Formula  Symmetry  System  Functional  Result
RhPtPd$_2$Ga$_2$  -  thin film exposing the (110) face, about 7 Å thick (on the ordered crystal's own axes), with In for the outermost Ga  GGA-PBEsol  electron work function 4.5 eV
SrMg2Pb2  I4/mmm  -  HISS  lowest zone-center optical phonon frequency (negative if imaginary) 40.11 1/cm